PBEsol gives Co3FeZn4 [P4/mmm] a unit-cell volume of 93.56 Å³ and a number of atoms in the cell of 8. r2SCANh gives O16ScTi4TlZr3 [P1] a unit-cell volume (Z = 1) of 409.5 Å³. r2SCAN predicts that half-Heusler PtSnZr has a volume of the conventional unit cell of 259.4 Å³, a number of formula units Z of 4 and a volume per atom of 21.62 Å³. r2SCAN gives MoSi3 [Pmma] a unit cell volume of 1189 Å³, a number of formula units Z of 20 and a volume per atom of 14.86 Å³. r2SCAN predicts that GaLa4Mg [Pm] has a unit cell volume of 181.9 Å³ and a number of atoms in the cell of 6. PET-OMat-S (machine-learned potential) predicts that Ru2Si2Yb [I4/mmm] has a unit cell volume (Z = 2) of 163.5 Å³ and a volume per atom of 16.35 Å³. PBEsol gives In2LaRh2Zn [Cccm] a unit-cell volume (Z = 4) of 474.9 Å³. MACE-MPA-0 (machine-learned potential) predicts that ZrMn2 [Fd-3m] has a unit cell volume (Z = 8) of 352.6 Å³ and a volume per atom of 14.69 Å³. PBEsol gives Be3HgS4 [P-43m] a conventional cell volume of 133.6 Å³, a number of atoms in the cell of 8 and a volume per atom of 16.69 Å³. PET-OMAD-S (machine-learned potential) predicts that CdHgS4Zn2 [Cm] has a unit cell volume of 351.9 Å³ and a number of formula units Z of 2. PBEsol gives GeSi2O6 [C222] a unit cell volume (Z = 2) of 263.7 Å³ and a volume per atom of 14.65 Å³. r2SCAN+rVV10 gives Cd2SSe2Zn [Imm2] a unit cell volume (Z = 2) of 300.7 Å³ and a volume per atom of 25.06 Å³. PBEsol gives Cu2Pt2STe3 [I4/mmm] a unit cell volume of 304.3 Å³ and a number of formula units Z of 2. r2SCAN+rVV10 gives AgC3O2N4H3 [P-1] a cell volume (Z = 2) of 264.7 Å³. MACE-MPA-0 (machine-learned potential) predicts that ZnIn2Se4 (zinc indium selenide) [Aem2] has a unit-cell volume of 799.0 Å³, a number of atoms in the cell of 28 and a volume per atom of 28.53 Å³. r2SCAN+rVV10 gives CsNpGeI6 [C2] a cell volume of 873.9 Å³, a number of formula units Z of 2 and a volume per atom of 48.55 Å³.